formula, space group, functional, result
MgBeCl4, P-42c, r2SCAN+rVV10, conventional cell volume 280.6 Å³; number of formula units Z 2
Hf-Ta-Ag compound HfTaAg, P4/nmm, SCAN, conventional cell volume (6 atoms) 109.8 Å³; volume per atom 18.30 Å³